Calculations on Nb5WMn4 in P4/mmm with PET-OMat-S (machine-learned potential) yield a unit cell volume of 150.9 Å³ and a number of formula units Z of 1.

With PET-OMAD-S (machine-learned potential), we obtain for BaPbTe2 in R-3m a unit cell volume (hexagonal axes) of 453.2 Å³, a number of formula units Z of 3 and a volume per atom of 37.77 Å³.

With HSE06+D3(BJ), we obtain for monoclinic TaMo2S3Se3 in Cm a unit cell volume (Z = 2) of 326.2 Å³ and a volume per atom of 18.12 Å³.

With DFT-r2SCAN, we obtain for LiTaTe2 in P63/mmc a unit cell volume (8 atoms) of 182.2 Å³ and a volume per atom of 22.77 Å³.

Calculations on tetragonal CaLa2SiN in P4/mmm with PET-MAD-S 1.6 (machine-learned potential) yield a unit cell volume (5 atoms) of 120.1 Å³.

Calculations on hexagonal Ga3NO3 in P6_3/m with PET-OMAD-S (machine-learned potential) yield a unit cell volume (14 atoms) of 183.4 Å³.

With HSE12s, we obtain for trigonal Pt2Pb3 in P-3m1 a unit cell volume of 120.3 Å³ and a number of atoms in the cell of 5.

With r2SCAN+rVV10, we obtain for LaAgTe2 in P2/m a unit cell volume of 267.3 Å³ and a number of atoms in the cell of 8.

With DFT-HSE06, we obtain for Hg3SnSe2Br6 in C2/m a unit cell volume (24 atoms) of 799.9 Å³ and a volume per atom of 33.33 Å³.

Calculations on Cu3Mn3AsSb2 in P3m1 with DFT-PBEsol yield a unit cell volume (9 atoms) of 153.9 Å³.

Calculations on monoclinic RhPt5 in C2/m with BEEF-vdW yield a unit cell volume of 187.9 Å³, a number of formula units Z of 2 and a volume per atom of 15.66 Å³.

With r2SCAN+D3(BJ), we obtain for rhombohedral InGaSeTe in R3m a unit cell volume (hexagonal axes) of 719.1 Å³ and a number of atoms in the cell of 24.